Formula & Symmetry & Method & Result \\
\hline
Al$_{2}$B$_{2}$N$_{3}$As & R3m & PBE+D4 & unit cell volume (hexagonal axes) 244.8 Å³; number of atoms in the cell 24 \\
PdAc$_{3}$O$_{6}$ & P$\bar{1}$ & DFT (r2SCAN) & conventional cell volume 168.3 Å³; number of formula units Z 1 \\
WVNb & I4mm & DFT (PBEsol) & volume of the conventional unit cell (6 atoms) 91.96 Å³ \\
NbAlO$_{4}$ & I4$_{1}$md & HSE12s & volume of the conventional unit cell (24 atoms) 242.3 Å³ \\
CuRaO$_{2}$ & P4/mmm & r2SCAN+U & cell volume (Z = 1) 64.64 Å³; volume per atom 16.16 Å³ \\
Gd$_{4}$O$_{4}$Se$_{3}$ & Amm2 & DFT (PBE) & conventional cell volume 416.5 Å³; number of atoms in the cell 22 \\
ZnBe$_{4}$Se$_{5}$ & I$\bar{4}$m2 & DFT (PBEsol) & unit cell volume 358.1 Å³; number of formula units Z 2 \\
SbTe$_{2}$ & P$\bar{3}$m1 & r2SCAN+rVV10 & unit cell volume 95.43 Å³; number of atoms in the cell 3 \\
BiTl$_{2}$Rb & Fm$\bar{3}$m & DFT (PBE) & unit cell volume (16 atoms) 570.1 Å³; volume per atom 35.63 Å³ \\
ZrSrO$_{2}$Te & P4mm & PET-OMAD-S (machine-learned potential) & cell volume (Z = 1) 104.2 Å³ \\
Cu$_{2}$BeGeTe$_{4}$ & I$\bar{4}$2m & MACE-MPA-0 (machine-learned potential) & cell volume (Z = 2) 424.5 Å³ \\
HBrO$_{3}$ & Cc & r2SCAN+D4 & unit cell volume (20 atoms) 256.4 Å³; volume per atom 12.82 Å³ \\
stannite Cu2ZnGeSe4 & I-42m & DFT (r2SCAN) & unit-cell volume 348.2 Å³; number of formula units Z 2 \\
SnCdSi$_{2}$O$_{7}$ & C2 & DFT (PBE) & unit-cell volume (Z = 2) 272.5 Å³ \\
Ga$_{2}$ScN$_{3}$ & P3m1 & PET-OMAD-S (machine-learned potential) & volume of the conventional unit cell 73.85 Å³; number of atoms in the cell 6 \\
TiZrGe$_{2}$O$_{8}$ & Immm & rigid-ion Morse (force field) & conventional cell volume 252.8 Å³; number of formula units Z 2; volume per atom 10.54 Å³ \\